DFT results

We ran r²SCAN+rVV10 on Ga2SiTe in I-42d (temperature: 300) and found that its κ_ph ∥ c (300 K, BTE, r2SCAN) is 11.25 W/(m·K).

We ran r2SCAN on Bi3InS6 in P21/m (temperature: 300) and found that its κ_ph ∥ c (300 K, BTE, r2SCAN) is 0.48 W/(m·K).

We ran r2SCAN on LaSbSiO6 in P312 (temperature: 300) and found that its κ_ph ∥ c (300 K, BTE, r2SCAN) is 7.63 W/(m·K).

We ran r2SCAN on ordered Hg0.25Zn0.75Te in I-42m (temperature: 300) and found that its κ_ph ∥ c (300 K, BTE, r2SCAN) is 2.62 W/(m·K).